Simulation summary

MgY2O4 in Cmcm by MACE-MPA-0 (machine-learned potential) → lowest optical-branch frequency at the BZ center (negative for an imaginary mode) -92.40 cm⁻¹
SrWON2 in P1 by r2SCAN → effective electron mass at 23° to the [111] direction 0.32 mₑ, effective electron mass at 23° to the [1−1−1] direction 0.60 mₑ, electron effective mass m* along a direction tilted 24° from the reciprocal axis b* 13 mₑ
trigonal CuAuBiSn2 in P3m1 by TM (remark: doubtful: the cell isn't fully relaxed) → V/N 23 Å³ per atom
orthorhombic AuAg4 in Immm by SCAN+rVV10 → N(E) within ~0.2 eV of E_F 0.232 states/eV per atom
monoclinic Ba6SbP3 in P21/m by r2SCAN+rVV10 → conduction-band density-of-states effective mass 0.61 mₑ, effective density of states in the conduction band at 300 K 1.2e+19 cm^-3, gap to the next-higher conduction band 0.15 eV, effective mass (holes) 0.55 mₑ, hole density-of-states effective mass 0.86 mₑ, N_V (300 K) 2e+19 cm^-3
NiPtSn2 in P-3m1 by r2SCAN → E_f -0.4 eV per atom
orthorhombic InGaTe3 in Cmc21 by rVV10 (remark: without LO-TO splitting) → top zone-centre optical mode 209 cm⁻¹
tetragonal Co2ZnIn5 in P42/m by r2SCAN + spin-orbit coupling → spin magnetization 0.07 T
monoclinic LiAlSi2O6 in C2/c, v(Li) center by r2SCAN with HSE06 band edges (remark: further charges may be stable) → (1-/0) level relative to the valence band maximum 1.74 eV, (1-/0) level's depth below the conduction band minimum 5.81 eV
monoclinic TiSn2Se6 in C2/m, -3.6% strain along [010], no Poisson relaxation by MN15-L (remark: doubtful: the gap is so narrow that the bands may be crossed or inverted) → calculated minimum direct band gap 0.611 eV
tetragonal CaLu2Ru in P4/mmm by r2SCAN → N(E) within ~0.2 eV of E_F 0.579 states/eV per atom, isotropically averaged Drude plasma energy 3.463 eV, Drude plasma frequency for light polarized in the basal plane 2.959 eV, free-carrier plasma energy in the c direction 4.298 eV, product of resistivity and electron mean free path, averaged over directions 21.77 10⁻¹⁶ Ω m², in-plane ρ_0 × λ (⊥ c) 28.03 10⁻¹⁶ Ω m²
K2V2Br5Cl in Amm2, on the lattice of Rb2V2Br5Cl by PBEsol (remark: without LO-TO splitting) → top zone-centre optical mode 304 cm⁻¹
tetragonal Mg4PuN5 in I4/m by r2SCAN → conduction-band effective mass parallel to the ab plane 4.7 mₑ, m_e*[001] 1.5 mₑ
rhombohedral Mn2Co4GaSn in R-3m by r2SCAN → E_f -0.2 eV per atom
K3AsF6 in P21/c by r2SCAN → V/N 17 Å³ per atom
tetragonal Mg4Pd3Sn8 in P-4m2 by r2SCAN → L* value 87, CIE a* 0.00, yellowness (b*) 1, metric chroma C*_ab 1